First-principles data

cubic GaV4S8 (F-43m); rVV10; unit cell volume (52 atoms) 919.4 Å³
trigonal Hf2TiS6 (P-3m1); LDA; unit cell volume (9 atoms) 176.8 Å³
tetragonal ZnSn5O6 (P4mm); rev-vdW-DF2; unit cell volume (Z = 1) 213.1 Å³; volume per atom 17.76 Å³
trigonal La2Au6Sn (P-3m1); r2SCAN; unit cell volume 203.9 Å³; number of atoms in the cell 9
orthorhombic Ti4C2TeSe3 (Amm2); optB88-vdW; unit cell volume 417.9 Å³; number of atoms in the cell 20
orthorhombic Mn3RuSi (P2_12_12_1); r2SCAN; unit cell volume 275.0 Å³; number of atoms in the cell 20
hexagonal CaNiGa (P6_3/mmc); r2SCAN; unit cell volume 120.1 Å³; number of atoms in the cell 6
orthorhombic MgZn2Te2S (Imm2); r2SCAN+rVV10; unit cell volume 315.8 Å³; number of formula units Z 2
tetragonal NaTl2GdF6 (I4/m); r2SCAN; unit cell volume 348.4 Å³; number of formula units Z 2
hexagonal AcVGe3 (P6_3/mmc); r2SCAN; unit cell volume (10 atoms) 209.0 Å³
orthorhombic BaPb2Hf3O9 (Cmmm); HSE06; unit cell volume (30 atoms) 422.3 Å³
MgHfNi2 (Cmmm); HSE06; unit cell volume (8 atoms) 123.2 Å³
USiSe (I4/mmm); r2SCAN; unit cell volume (Z = 4) 260.9 Å³
hexagonal RuSn (P6_3/mmc); HISS; unit cell volume 77.21 Å³; number of atoms in the cell 4
orthorhombic InGa3PSb3 (Pmm2); r2SCAN; unit cell volume (8 atoms) 223.7 Å³; volume per atom 27.97 Å³
monoclinic BaSnS2 (P2_1/c); r2SCAN; unit cell volume (Z = 4) 474.6 Å³; volume per atom 29.66 Å³
tetragonal Mg4Sc5Ni (P4/mmm); HSE06; unit cell volume (Z = 1) 219.5 Å³
SrLaSn4 (P2/m); PBEsol; unit cell volume (6 atoms) 182.1 Å³
monoclinic Ga4Se3S (Cm); HSE06+D3(BJ); unit cell volume 365.7 Å³; number of formula units Z 2
Ga6P2AsSb3 (P3m1); PET-MAD-S 1.6 (machine-learned potential); unit cell volume (Z = 1) 298.4 Å³
La2CoNiSe6 (R-3); SevenNet-l3i5 (machine-learned potential); unit cell volume (hexagonal axes) 644.8 Å³; number of atoms in the cell 30
orthorhombic CdGe2ZnO4 (Cmmm); r2SCAN; unit cell volume 196.3 Å³; number of formula units Z 2
tetragonal NdHgAsO (P4/nmm); r2SCAN; unit cell volume (8 atoms) 162.4 Å³
β-NaS (P63/mmc); PET-OMAD-S (machine-learned potential); unit cell volume 173.6 Å³; number of atoms in the cell 8